Q: What does r2SCAN+U+rVV10 give for monoclinic Ca2Fe2O5 (dicalcium ferrite) in C2, No. 5?
A: The cell volume V (18 atoms) is 238.7 Å³.